We ran r²SCAN on SrAgZn (No. 44) and found that its ε″ (interband, 3 eV) is 4.2 and its ε″ (interband, 5 eV) is 3.2.
We ran r²SCAN on PtSiSb (No. 14) (at 600 K) and found that its lattice component of thermal conductivity (κl) is 9.9 W/m-K, its isotope-pure lattice thermal conductivity (LTC) is 10 W/m-K, its lattice thermal conductivity κL for 100 nm grains is 5.7 W/m-K, its lattice thermal diffusivity αL is 4.8 mm²/s, its constant-volume volumetric heat capacity ρc_v is 2.05 MJ/(m³ K) and its Cv-weighted anharmonic phonon linewidth as % of frequency is 1.2.
When TaNbNi (No. 69) is calculated with r²SCAN, the cell volume per atom is 15.5 Å^3/atom.
We ran r²SCAN on Ca₄ZrNb₃N₈ (No. 166) (remark: metallic, and in good metals electrons carry most of the heat) and found that its Pugh's ductility index (B/G) is 1.35, its compressional wave velocity is 8.53 km s⁻¹, its S-wave velocity VS is 5.21 km s⁻¹, its Debye velocity is 5.75 km s⁻¹, its characteristic Debye temperature Θ is 740 K and its κ_min is 2.0 W/m-K.
When Ba3SrIn2 (Pmc21) is calculated with r²SCAN, the dNN(Ba–In) is 3.49 Å and the dNN(Sr–In) is 3.61 Å.
We ran r2SCAN+U on MnPtF₆ (No. 148) and found that its electron effective mass for density of states calculations is 14 m0, its electron effective density of states (Nc) at 300 K is 1.3e+21 cm⁻³, its energy offset of the next same-spin conduction band is 0.01 eV, its effective mass of holes is 35 m0, its effective hole mass for density of states calculations is 21 m0 and its effective valence band density of states (300 K) is 2.3e+21 cm⁻³.
We ran r2SCAN+rVV10 on amorphous As₇Sb₇Te₈₆ (remark: a learned potential made the glass) and found that its specific heat capacity in the harmonic approximation at 500 K is 0.200 J g⁻¹ K⁻¹ and its specific heat capacity in the harmonic approximation at 600 K is 0.201 J g⁻¹ K⁻¹.
We ran r²SCAN on La₃Ir₂In₃ (No. 189) and found that its optical absorption per unit volume of a small spherical particle in water between 400 and 700 nm is 17 μm²/μm³ and its optical absorption per unit volume of a small spherical particle in water between 700 and 1350 nm is 5.4 μm²/μm³.
When LiNd₂Te₈Se₂ (No. 115) is calculated with r2SCAN, from the Fermi surface, the direction-averaged plasma frequency is 7.04 eV.
We ran HSE06+SOC on electrons in Bi3InO7 (C2221) and found that its Seebeck coefficient at 300 K and a carrier concentration of 1e+18 cm⁻³ is -660 uV/K, its Seebeck coefficient at 300 K and a carrier concentration of 1e+19 cm⁻³ is -474 uV/K, its Seebeck coefficient at 300 K and a carrier concentration of 1e+20 cm⁻³ is -279 uV/K and its Seebeck coefficient at 300 K and a carrier concentration of 1e+21 cm⁻³ is -95 uV/K.
When SrNi₂Zn₃ (No. 191) is calculated with PBEsol+DMFT, the largest lasting magnetic moment of any d shell in the paramagnetic regime is 0.038 μ_B, the largest instantaneous d-electron local moment is 0.881 μ_B and the quasiparticle mass enhancement 1/Z is 1.142.
When Zr₂Fe₃Si (No. 194) is calculated with r2SCAN+SOC, the spin magnetisation is 0.59 T.
When SmOF (No. 166) is calculated with r²SCAN (remark: without LO-TO splitting), the maximum zone-center phonon frequency (no LO-TO splitting) is 473 cm-1.
We ran r2SCAN+rVV10 on Rb₄SSe (No. 166) and found that its lowest ω_opt(Γ) (< 0 if imaginary) is 41.03 cm-1.
We ran SevenNet-l3i5 (machine-learned potential) on Co₂PtPd (No. 123) and found that its bulk modulus B0 is 189 GPa.
We ran r2SCAN+SOC on holes in vacancy-ordered double perovskite Rb₂PtI₆ (remark: The undoped crystal's own electrons and holes change the coefficient by 10 μV/K or more up to 10¹⁹ per cm³ at 600 K and up to 10²⁰ at 900 K, and the second set's often at heavier doping and lower temperature too. Those values, of which some even have their sign reversed, hang on the gap, and on giving electrons and holes the same relaxation time. r2SCAN usually makes a gap too narrow. HSE06 gives these bands a gap of 0.91 eV) and found that its maximum S²σ/τ at 300 K for abs(S) ≥ 100 μV/K is 11 ×10¹⁰ W/(m K² s).